r2SCAN meta-GGA run on Ga2Zn2ScLa [No. 164] (remark: metallic, and in good metals electrons carry most of the heat) finished: K/G = 1.34, longitudinal wave speed c_L = 5.03 km/s, v_t = 3.08 km/s, average sound velocity = 3.40 km/s, Debye temperature θ_D = 372 K, κ_min = 0.84 W/m·K